Computed values

HSE06 predicts that triclinic LiHgCO3 [P-1, no. 2] has a cell volume V of 163.7 Å³ and a number of formula units Z of 2.
r²SCANh predicts that orthorhombic LaScS3 [Pnma, no. 62] has a cell volume V of 456.8 Å³, a number of formula units Z of 4 and a volume per atom of 22.84 Å³.
PET-OMAD-S (machine-learned potential) predicts that tetragonal La3Ge2N3O4 [I-4m2, no. 119] has a cell volume V (Z = 2) of 302.1 Å³.
PET-MAD-S 1.6 (machine-learned potential) gives tetragonal Fr2K2OBr2 [I4/mmm, no. 139] a cell volume V (Z = 2) of 526.2 Å³ and a volume per atom of 37.58 Å³.